Within r2SCAN+rVV10, triclinic CaAg2F6 in P-1, #2 is found to have a ratio of bulk to shear moduli (K/G) of 2.68, a longitudinal sound velocity of 4.57 km s⁻¹, a transverse speed of sound of 2.28 km s⁻¹, a vm of 2.56 km s⁻¹, a θ_Debye of 320 K and a κL,min of 0.90 W/(m·K).

Within r2SCAN, triclinic La3RuPd in P-1, #2 (remark: metallic, and in good metals electrons carry most of the heat) is found to have a ratio of bulk to shear moduli (K/G) of 2.71, a longitudinal sound velocity of 2.97 km s⁻¹, a transverse speed of sound of 1.48 km s⁻¹, a vm of 1.66 km s⁻¹, a θ_Debye of 161 K and a κL,min of 0.35 W/(m·K).

orthorhombic Fe2PdPt in Cmmm, #65 was studied in r2SCAN (remark: metallic, and in good metals electrons carry most of the heat), where its ratio of bulk to shear moduli (K/G) equals 2.42, its longitudinal sound velocity equals 4.99 km s⁻¹, its transverse speed of sound equals 2.57 km s⁻¹, its vm equals 2.88 km s⁻¹, its θ_Debye equals 358 K and its κL,min equals 0.98 W/(m·K).

Within r2SCAN, hexagonal PrMgPt in P-62m, #189 (remark: metallic, and in good metals electrons carry most of the heat) is found to have a ratio of bulk to shear moduli (K/G) of 3.26, a longitudinal sound velocity of 3.62 km s⁻¹, a transverse speed of sound of 1.69 km s⁻¹, a vm of 1.90 km s⁻¹, a θ_Debye of 199 K and a κL,min of 0.48 W/(m·K).

Fe4Rh2Pd3 in P-3m1 was studied in r2SCAN (remark: metallic, and in good metals electrons carry most of the heat), where its ratio of bulk to shear moduli (K/G) equals 5.24, its longitudinal sound velocity equals 4.89 km s⁻¹, its transverse speed of sound equals 1.91 km s⁻¹, its vm equals 2.16 km s⁻¹, its θ_Debye equals 268 K and its κL,min equals 0.84 W/(m·K).

Within r2SCAN, triclinic Cu2InAlSe3S in P1, #1 is found to have a ratio of bulk to shear moduli (K/G) of 2.48, a longitudinal sound velocity of 4.60 km s⁻¹, a transverse speed of sound of 2.36 km s⁻¹, a vm of 2.64 km s⁻¹, a θ_Debye of 280 K and a κL,min of 0.66 W/(m·K).

orthorhombic PbSc2S4 in Pnma, #62 was studied in r2SCAN, where its ratio of bulk to shear moduli (K/G) equals 1.99, its longitudinal sound velocity equals 5.16 km s⁻¹, its transverse speed of sound equals 2.83 km s⁻¹, its vm equals 3.15 km s⁻¹, its θ_Debye equals 336 K and its κL,min equals 0.77 W/(m·K).

Within r2SCAN, tetragonal Ti2W2Mn in I4/mmm, #139 (remark: metallic, and in good metals electrons carry most of the heat) is found to have a ratio of bulk to shear moduli (K/G) of 2.04, a longitudinal sound velocity of 4.78 km s⁻¹, a transverse speed of sound of 2.60 km s⁻¹, a vm of 2.90 km s⁻¹, a θ_Debye of 346 K and a κL,min of 0.89 W/(m·K).

Within r2SCAN, rhombohedral IrSi64 in R-3m, #166 (remark: metallic, and in good metals electrons carry most of the heat) is found to have a ratio of bulk to shear moduli (K/G) of 1.62, a longitudinal sound velocity of 8.35 km s⁻¹, a transverse speed of sound of 4.86 km s⁻¹, a vm of 5.39 km s⁻¹, a θ_Debye of 591 K and a κL,min of 1.4 W/(m·K).

monoclinic C8H6N6NiZn in C2/c, #15 was studied in r2SCAN+rVV10, where its ratio of bulk to shear moduli (K/G) equals 2.96, its longitudinal sound velocity equals 4.05 km s⁻¹, its transverse speed of sound equals 1.95 km s⁻¹, its vm equals 2.20 km s⁻¹, its θ_Debye equals 279 K and its κL,min equals 0.80 W/(m·K).

Within r2SCAN, cubic Sc6TiS8 in Fm-3m, #225 (remark: metallic, and in good metals electrons carry most of the heat) is found to have a ratio of bulk to shear moduli (K/G) of 1.62, a longitudinal sound velocity of 7.12 km s⁻¹, a transverse speed of sound of 4.14 km s⁻¹, a vm of 4.60 km s⁻¹, a θ_Debye of 518 K and a κL,min of 1.2 W/(m·K).

ZnGa2Te4 in I-42m was studied in r2SCAN+rVV10, where its ratio of bulk to shear moduli (K/G) equals 1.69, its longitudinal sound velocity equals 3.50 km s⁻¹, its transverse speed of sound equals 2.02 km s⁻¹, its vm equals 2.24 km s⁻¹, its θ_Debye equals 215 K and its κL,min equals 0.43 W/(m·K).

Within r2SCAN, orthorhombic YWN3 in Pmc2_1, #26 is found to have a ratio of bulk to shear moduli (K/G) of 2.03, a longitudinal sound velocity of 5.78 km s⁻¹, a transverse speed of sound of 3.15 km s⁻¹, a vm of 3.52 km s⁻¹, a θ_Debye of 446 K and a κL,min of 1.2 W/(m·K).

trigonal BaY6Si3B6O24F2 in P3m1, #156 was studied in r2SCAN, where its ratio of bulk to shear moduli (K/G) equals 2.07, its longitudinal sound velocity equals 7.40 km s⁻¹, its transverse speed of sound equals 4.01 km s⁻¹, its vm equals 4.48 km s⁻¹, its θ_Debye equals 600 K and its κL,min equals 1.7 W/(m·K).

orthorhombic BaY2ZnO5 in Pnma, #62 was studied in r2SCAN, where its ratio of bulk to shear moduli (K/G) equals 2.03, its longitudinal sound velocity equals 6.10 km s⁻¹, its transverse speed of sound equals 3.32 km s⁻¹, its vm equals 3.71 km s⁻¹, its θ_Debye equals 460 K and its κL,min equals 1.2 W/(m·K).

Within r2SCAN+rVV10, orthorhombic InSnF3 in Cmcm, #63 is found to have a ratio of bulk to shear moduli (K/G) of 1.88, a longitudinal sound velocity of 2.55 km s⁻¹, a transverse speed of sound of 1.42 km s⁻¹, a vm of 1.59 km s⁻¹, a θ_Debye of 178 K and a κL,min of 0.43 W/(m·K).